Simulation summary

1. ThFe2Ge2 [I4/mmm]: r²SCAN hull distance 0.0 meV/atom, E_coh per atom 5.03 eV per atom, electronic DOS g(E_F) 0.36 per eV per atom, band-structure Sommerfeld coefficient γ_band 4.20 mJ/(mol K²), crystallographic density D_x 9.21 g cm⁻³, formation enthalpy with spin-orbit coupling -0.428 eV per atom
2. B4NbV [#71]: r²SCAN hull distance 36 meV/atom, E_coh per atom 6.71 eV per atom, electronic DOS g(E_F) 0.28 per eV per atom, band-structure Sommerfeld coefficient γ_band 4.02 mJ/(mol K²), crystallographic density D_x 6.01 g cm⁻³
3. C2CuNb4S4 [#156]: r2SCAN+rVV10 hull distance 35 meV/atom, E_coh per atom 6.31 eV per atom, electronic DOS g(E_F) 0.28 per eV per atom, band-structure Sommerfeld coefficient γ_band 7.3 mJ/(mol K²), crystallographic density D_x 5.81 g cm⁻³
4. Ca3CuPd [#11]: r²SCAN hull distance 23 meV/atom, E_coh per atom 3.20 eV per atom, electronic DOS g(E_F) 0.44 per eV per atom, band-structure Sommerfeld coefficient γ_band 5.25 mJ/(mol K²), crystallographic density D_x 3.71 g cm⁻³